Calculated properties

According to HSE06, a defect pair of a B atom occupying a C lattice site and a B atom occupying a C lattice site (BC–BC) in 4H-SiC (remark: B_C–B_C(+4) may not be converged; at or just beyond a band edge in HSE06) has a transition level above valence band (+4/+1) of -0.05 eV and a transition level below conduction band (+4/+1) of 3.19 eV.

At the r2SCAN level, CrFe14Ir (Cmmm) shows a resistivity times mean free path along worst axis of 13.9 ×10⁻¹⁶ Ω m² and a spin polarisation of current of 42 %.

According to r2SCAN+rVV10, C8H8ClNO (Cc) has an electrons per atom (filled shells, C 2p) of 2.7, a band centre from the valence band top (filled shells, C 2p) of -4.90 eV, an electrons per atom (filled shells, H 1s) of 0.7, a band centre from the valence band top (filled shells, H 1s) of -6.00 eV, an electrons per atom (filled shells, O 2p) of 4.7 and a band centre from the valence band top (filled shells, O 2p) of -3.66 eV.

At the r2SCAN+rVV10 level, RbPbLaBr6 (P-31c) shows a field gradient Vzz (Rb) of 0.86 ×10²¹ V/m², a field gradient's asymmetry (Rb) of 0.00, a quadrupole coupling size (Rb) of 2.79 MHz, a highest NQR line (Rb) of 1.39 MHz, a field gradient Vzz (Pb) of 1.13 ×10²¹ V/m² and a field gradient's asymmetry (Pb) of 0.00.

At the PBEsol level, CdV2Te4 (C2/m) shows a volume of 25.1 Å³/atom.

According to r2SCAN with HSE06 band edges, an O vacancy defect (VO) in MgZnO2 (R-3m) (remark: further charges may be stable) has a zero phonon line (hole capture at charge +1) of 2.68 eV, a relaxation energy (hole capture at charge +1) of 0.97 eV, a mean phonon energy (hole capture at charge +1) of 53 meV, a lower bound on the Huang Rhys factor (hole capture at charge +1) of 18.4, a classical barrier to nonradiative capture (hole capture at charge +1) of 0.76 eV and an emission peak if radiative (hole capture at charge +1) of 1.71 eV.

At the r2SCAN level, SrCoSc2S6 (P63/mcm) shows a density of 2.91 g/cm³, an energy above competing phases of 162 meV/atom and a cohesive energy of 4.82 eV/atom.

According to HSE06, HfAu4 (I4/mmm) (on the lattice of NbAu4) has a calculated band gap of 0.00 eV.

At the r2SCAN+rVV10 level, BaLaBi (I4/mmm) shows a hydrostatic bulk modulus of 32.2 GPa.

According to r2SCAN, SrCrNpO6 (P-31c) has an electron density of states mass of 6.2 m_e, an effective density of conduction states at 300 K of 3.9e+20 per cm³, a distance to the next conduction band of its spin of 0.00 eV, a distance to the conduction bottom of the other spin of 1.09 eV, a hole mass of 2.8 m_e and a hole density of states mass of 1.6 m_e.

According to r2SCAN, ScNi2Si (P63/mmc) has a states at the Fermi level of 0.49 per eV per atom.

At the r2SCAN, harmonic level, Ni3RhAl4 (P4/mmm) shows a lowest optical phonon at Γ (negative if imaginary) by r2SCAN of 111 cm⁻¹, a highest phonon at Γ without the LO shift by r2SCAN of 402 cm⁻¹, a lowest phonon among the waves that double the cell (negative if imaginary) by r2SCAN of 59 cm⁻¹, a most imaginary phonon (negative, or 0 if there is none) by r2SCAN of 0 cm⁻¹, a top of the phonon spectrum by r2SCAN of 402 cm⁻¹ and a mean phonon frequency by r2SCAN of 238 cm⁻¹.

At the r2SCAN level, MgZr4N5 (C2/m) (spin-orbit: if heavy) shows a resistivity at 300 K of a square wire 8 nm wide in r2SCAN, with any correction for spin-orbit coupling of 29.8 μΩ cm.

According to r2SCAN+rVV10 and r2SCAN, Ba3Zr2S7 (I4/mmm) has a strongest infrared line of 351 cm-1, a strongest infrared line's intensity of 4183 km/mol, a total infrared intensity of 12293 km/mol and a highest polar longitudinal frequency of 433 cm-1.

Experiment gives ErH2 (Fm-3m) a density of 8.36 g/cm³ (fluorite). Experiment gives ErH2 (Fm-3m) a Young's modulus of 148 GPa (film, nanoindentation). At the r2SCAN level, β-ErH2 (Fm-3m) shows a shear modulus of 63.0 GPa, a Young's modulus of 154 GPa, a Poisson ratio of 0.22, a density of 8.47 g/cm³, a hydrostatic bulk modulus of 93.1 GPa and a universal anisotropy index of 0.52.

According to r2SCAN+rVV10, Pd3IrSe8 (R-3m) has a colour CIELAB (L*) of 75, a colour CIELAB (a*) of 1, a colour CIELAB (b*) of 5 and a colour CIELAB (C*) of 5.